First-principles data

Calculations on cubic ScMnCdHoO₆ (No. 216) with r2SCAN+U yield a volume of the conventional unit cell of 453.6 Å³ and a number of atoms in the cell of 40. Calculations on SiAs2Te4 (R-3m) with r2SCAN+D4 yield a cell volume (hexagonal axes) of 564.9 Å³ and a number of formula units Z of 3.